Calculated properties

Crystal & Space group & Functional & Result \\
\hline
rhombohedral B6 Ni12 Tb1 & R-3m & r2SCAN & volume of the unit cell (hexagonal axes) 562.0 Å³; number of atoms in the cell 57 \\
trigonal Cd3 Hg1 S4 & P3m1 & SevenNet-0 (machine-learned potential) & volume of the unit cell (8 atoms) 212.0 Å³; volume per atom 26.50 Å³ \\